DFT results

## Nb2RhC [#194]
r2SCAN meta-GGA results
unit cell volume (8 atoms): 111.4 Å³

## potassium lanthanum sulfide [#166]
MACE-MPA-0 (machine-learned potential) results
unit cell volume (hexagonal axes): 354.4 Å³
number of formula units Z: 3
volume per atom: 29.54 Å³

## Zr2Fe3Sn [#194]
r2SCAN meta-GGA results
unit cell volume (Z = 2): 198.0 Å³

## CaPdRuSi2 [#119]
MACE-MPA-0 (machine-learned potential) results
unit cell volume (Z = 2): 171.5 Å³

## Tl2RaGeTe4 [#14]
r2SCAN meta-GGA results
unit cell volume (Z = 4): 1252 Å³
volume per atom: 39.12 Å³

## GdBiSc2O6 [#11]
r2SCAN meta-GGA results
unit cell volume: 255.8 Å³
number of formula units Z: 2
volume per atom: 12.79 Å³

## PbSnSe2 [#166]
CHGNet 0.3.0 (machine-learned potential) results
unit cell volume (hexagonal axes): 346.3 Å³
number of atoms in the cell: 12

## Pb3Ag3AsP2 [#174]
PET-OMAD-S (machine-learned potential) results
unit cell volume (Z = 1): 191.2 Å³